ordered Na0.5Li0.5O [P6_3/mmc]; HSE06; calculated least direct gap: 3.71 eV; calculated band gap with spin-orbit coupling: 3.70 eV